DFT results

r²SCAN+rVV10 run on francium thallium silver iodide (Fr2TlAgI6) [No. 225] finished: nearest-neighbour Ag–I distance = 2.92 Å, nearest-neighbour Tl–I distance = 3.03 Å, nearest-neighbour Fr–I distance = 4.21 Å
r²SCAN+rVV10 run on C10H20O2Si [No. 2] finished: nearest-neighbour H–O distance = 0.98 Å, nearest-neighbour H–C distance = 1.09 Å, nearest-neighbour Si–O distance = 1.65 Å